r2SCAN+U+rVV10 predicts that C12H24Ba2Cl2N4NiO18 in P-1, no. 2 has a volume magnetization μ_0M of 0.035 T.

In the lab, Cu0.5Fe2.5O4 (alloy, spinel, Fd-3m) shows a saturation moment per atom of 0.723 μB (polycrystal, quenched from 1150 °C). r2SCAN+U gives CuFe5O8 in F-43m, no. 216 a volume magnetization μ_0M of 1.17 T.

r2SCAN+rVV10 gives Rb3Pa2UAs6 in C2/m, no. 12 a volume magnetization μ_0M of 0.031 T.

r2SCAN+U predicts that Ba2AgCo3F12 in C2/m, no. 12 has a volume magnetization μ_0M of 0.092 T.